DFT results

| formula | space group | case | theory | remark | result |
|---|---|---|---|---|---|
| Cs2LiAcCl6 | Fm-3m | - | HSE06 | - | calculated smallest valence-to-conduction band separation at the same k-point 6.62 eV; calculated band gap including spin-orbit coupling 6.60 eV; calculated lowest direct energy gap with spin–orbit effects 6.60 eV |
| YIn4P5 | I-4m2 | - | HSE06 | - | calculated smallest direct gap 1.574 eV; reciprocal of the direction-averaged inverse hole effective mass 0.406 m₀ |
| K8SnSb4 | Fd-3m | - | r2SCAN+rVV10 | - | elastic constant C11 23.8 GPa; elastic constant C12 11.4 GPa; elastic constant C44 10.5 GPa |
| Mn3CoSi4 | R3 | - | r2SCAN | - | spectral width of the hyperbolic region 0.00 eV; C* (CIE L*C*h) 2; perceptual lightness L* 74; a* -1; b* 2; minimum ħω_p over polarizations 1.93 eV |
| FePt4Zn | P4/mmm | -1.5% biaxial strain in the (001) plane | r2SCAN | - | calculated bandgap energy 0.00 eV |
| Y4Rh2Cu | R-3m | - | r2SCAN | - | Y 4d partial density of states at the Fermi level per eV per Y atom 0.76; Rh 4d partial density of states at the Fermi level per eV per Rh atom 0.23; Cu 3d partial density of states at the Fermi level per eV per Cu atom 0.11 |
| AsP3 | Pm | at 300 K | r2SCAN+rVV10 | - | median speed of heat-carrying phonons along the lowest-κ direction 1.2 km/s; median lifetime of heat-carrying phonons along the direction of lowest thermal conductivity 6.6 ps |
| Ni2MnF6 | P-31m | - | HSE06 | - | calculated bandgap energy 5.08 eV |
| Gd2FeIrB4 | P21/m | - | r2SCAN+rVV10 | - | crystal density 10.25 g cm⁻³; ΔE vs. competing phases 45 meV atom⁻¹; cohesion energy 6.37 eV atom⁻¹; Fermi-level density of states 0.22 per eV per atom |
| HfSi (110) [Pnma] with a SrPd2 (100) [Fd-3m] overlayer | - | - | r2SCAN+rVV10 | - | work of separation per unit area 2.47 J m⁻²; shortest interfacial contact distance 2.27 Å; work function difference (SrPd2 minus HfSi) 0.05 eV |
| Ga2TeSe2 | I41md | Te vacancy | r2SCAN+rVV10 with HSE06 band edges | further charges may be stable | ZPL energy for hole capture by the -1 charge state 1.45 eV; Franck–Condon relaxation energy on hole trapping by the -1 charge state 0.45 eV; mean energy of the phonons coupled to hole capture by a centre of charge -1 17 meV; lower bound to the Huang-Rhys S factor for hole capture at a centre in charge state -1 25.8; classical nonradiative hole-trapping barrier (defect charge -1 before capture) 0.56 eV; emission peak energy for radiative hole capture in charge state -1 1.00 eV |
| RhCuSn4 | I41/amd | - | r2SCAN | - | DOS(EF) 0.33 per eV per atom |
| ScTaP2 | P4/mmm | on the lattice of ScZrP2 | LDA | - | DOS within ~0.2 eV of EF 0.576 states/eV per atom; average vF 6.050 10⁵ m/s |
| YGaO3 | P4mm | - | rev-vdW-DF2 | doubtful | reciprocal of the direction-averaged inverse hole effective mass 1.032 m₀ |
| TiNiSn | Pnma | - | r2SCAN | - | L* 73; CIELAB a* (+ red, − green) 2; colour coordinate b* 1; chroma (C*ab) 2 |
| HgPbCl6 | R-3 | - | optB88-vdW | - | volume per atom 26.7 Å^3/atom |
| Tl5I6 | C2/m | - | r2SCAN+rVV10 | - | formation enthalpy -0.60 eV atom⁻¹ |
| Ni5Ga3 | Pbam | - | r2SCAN | - | Ni 3d partial density of states at the Fermi level per eV per Ni atom 0.63; Ga 4s partial density of states at the Fermi level per eV per Ga atom 0.028; Ga 4p partial density of states at the Fermi level per eV per Ga atom 0.27 |
| CaMg2Cd2 | I4/mmm | - | PET-OMat-S (machine-learned potential) | - | frequency of the lowest Γ-point optical mode (negative values denote imaginary frequencies) 69.66 cm^-1 |
| amorphous Al51B49 oxide | - | - | r2SCAN+rVV10 | a learned potential made the glass | volumetric mass density 2.52 g cm⁻³ |
| ordered Cd0.25Zn0.75Se | Amm2 | Vac_Zn, site 2a at 0 0 0.5 | HSE06 | further charges may be stable | ε(+2/0) − Ev 0.29 eV; Ec − ε(+2/0) 1.74 eV; ε(0/-2) − Ev 0.57 eV; Ec − ε(0/-2) 1.46 eV |
| K2CaAs2O7 | P21/c | - | r2SCAN | - | O 2p orbital occupancy per atom 5.1; DOS-weighted average of E − E_VBM over occupied O 2p states -1.73 eV |
| MnPtCuGa | F-43m | - | r2SCAN | metallic, and in good metals electrons carry most of the heat | bulk-to-shear modulus ratio 6.04; longitudinal speed of sound 4.09 km/s; transverse speed of sound 1.51 km/s; Debye sound velocity vD 1.71 km/s; TD 211 K; minimum lattice contribution to the thermal conductivity 0.68 W m⁻¹ K⁻¹ |
| Ba2MnGe2O7 (201) surface | P-421m | - | r2SCAN+U | - | γ_surf 0.87 J m⁻² |
| Cs2KAt3 | P-3m1 | - | r2SCAN+rVV10 shifted to the HSE06 gap | - | zero-frequency electronic refractive index 1.79; electronic dielectric constant 3.20; real refractive index (589 nm) 1.84; long-wavelength birefringence 0.006; Δn(589 nm) 0.007; V-number 20 |
| Sc3Ga | Immm | - | r2SCAN | - | L* 77; CIELAB a* (+ red, − green) -1; colour coordinate b* 2; chroma (C*ab) 3 |
| ordered Sn0.25Ge0.125Si0.625 | Pmm2 | - | PBEsol | - | volume per atom 23.5 Å^3/atom |
| La2Y4Sn3O2 | I4/mmm | - | r2SCAN | - | average QTAIM charge of La 1.45 e; average QTAIM charge of Y 1.63 e; average QTAIM charge of Sn -2.14 e; average QTAIM charge of O -1.51 e |
| La3Rh8Bi | R3m | - | r2SCAN | - | DOS(EF) 0.55 per eV per atom |
| Rb3MnCr2Cl9 | P-3m1 | - | r2SCAN+U+rVV10 | - | site-resolved magnetic moment (Mn) 4.46 μ_B; site-resolved magnetic moment (Cr) 3.57 μ_B |
| ABW-type RbAlSiO4 | - | B_Si | r2SCAN with HSE06 band edges | further charges may be stable | ε(0/-1) − Ev 2.80 eV; Ec − ε(0/-1) 3.45 eV |
| Cmc21 Bi2GeO5(110) on Pna21 BiInO3(100) | - | - | r2SCAN+rVV10 with HSE06 band edges | - | band offset VBM(Bi2GeO5) − VBM(BiInO3) -0.45 eV |